We ran r²SCAN on PdSn3 (Pmmn) and found that its longest distance from Pd to its first shell of neighbours is 2.803 Å.

When Co₂Pd₆Ni (Fmmm) is calculated with r²SCAN, the longest distance from Pd to its first shell of neighbours is 2.830 Å.